Formula, Symmetry, Theory, Result
tetragonal IrCu, "P4/mmm, no. 123", PBEsol, unit cell volume (2 atoms) 25.85 Å³; volume per atom 12.92 Å³
cubic Hf2Ba2Si3O12, "P2_13, no. 198", r2SCAN, cell volume (76 atoms) 1091 Å³
Ti2SnSi3C6, P1, PBEsol, cell volume (12 atoms) 145.2 Å³
monoclinic molybdenum diphosphide, "C2/m, no. 12", PBEsol, volume of the unit cell 171.5 Å³; number of formula units Z 4
monoclinic Pd2W3Si4, "C2/m, no. 12", r2SCAN, cell volume V 256.7 Å³; number of atoms in the cell 18
rhombohedral Al2Y4La, "R-3m, no. 166", PBEsol, "unit cell volume (hexagonal axes, 21 atoms) 568.9 Å³"
tetragonal ThYbLa2, "P4/mmm, no. 123", r2SCAN, conventional cell volume (4 atoms) 138.1 Å³
NaMgVO4, Cmcm, r2SCAN, volume of the unit cell (Z = 4) 332.1 Å³
shandite-type Tl2Ni3S2, -, r2SCAN, "cell volume (hexagonal axes, Z = 3) 362.5 Å³"
CsZn4As3, P4/mmm, r2SCAN, cell volume 186.3 Å³; number of formula units Z 1
tetragonal FeTa4P, "P4/mcc, no. 124", r2SCAN, unit cell volume 187.3 Å³; number of formula units Z 2
hexagonal iron germanide, "P6/mmm, no. 191", PBEsol, volume of the unit cell 83.27 Å³; number of atoms in the cell 6